Calculated properties

compound; space group; method; remark; result
Cs3Tl2NpBr9; P-3m1; r2SCAN+rVV10; -; "formation energy relative to the convex hull 87 meV per atom; atomization energy per atom 3.29 eV per atom; crystal density 4.54 g/cc; formation energy per atom including spin-orbit coupling -1.583 eV per atom"
BaNdZn3GaO7; P6_3mc; r2SCAN; 4f levels left out; "formation energy relative to the convex hull 5 meV per atom; crystal density 5.84 g/cc"